DFT results

At the r2SCAN level, Pt7YSi2 [#139] shows a plasma frequency of 4.39 eV, a rms Fermi velocity of 6.70 ×10⁵ m/s, a resistivity times mean free path of 18.4 ×10⁻¹⁶ Ω m², a lowest plasma frequency of 3.81 eV, a highest plasma frequency of 4.65 eV and a resistivity times mean free path along best axis of 16.6 ×10⁻¹⁶ Ω m².
According to r2SCAN+rVV10 with the gap of HSE06, with independent particles, AuNaP [#64] has a film's extinction coefficient k at 193 nm of 1.75 and a film's refractive index n at 193 nm of 1.32.